Na2CaMgF6 (space group P21/c) by r²SCAN shifted to the HSE06 gap => long-wavelength refractive index 1.38, high-frequency relative permittivity 1.90, real part of the complex refractive index at 589 nm 1.38, optical birefringence (λ → ∞) 0.003, optical birefringence at 589 nm 0.003, νd 110
C8HCsN4O2 (space group P-1) by r²SCAN+rVV10 shifted to the HSE06 gap => long-wavelength refractive index 1.90, high-frequency relative permittivity 3.61, real part of the complex refractive index at 589 nm 2.15, optical birefringence (λ → ∞) 0.697, optical birefringence at 589 nm 1.194, direct-transition absorption onset at α = 1 × 10⁴ cm⁻¹ 2.46 eV